Computed values

dinickel phosphide [P6̄2m]; r2SCAN; modulus of rigidity (G): 43 GPa; E-modulus: 119 GPa
LiCs₂As₇ [P2₁]; r²SCAN+rVV10; net spin moment: 0.00 μB per atom